Calculated properties

formula  symmetry  functional  result
CsRb2Cu2Cl6  C2/m  r²SCAN+U+rVV10  mean atoms-in-molecules (AIM) basin volume for Cs 37.5 Å^3; mean atoms-in-molecules (AIM) basin volume for Rb 27.4 Å^3; mean atoms-in-molecules (AIM) basin volume for Cu 14.5 Å^3; mean atoms-in-molecules (AIM) basin volume for Cl 33.5 Å^3
Cs3TlCo2F8  P-3m1  r²SCAN+U  volume per atom 21.9 Å3/atom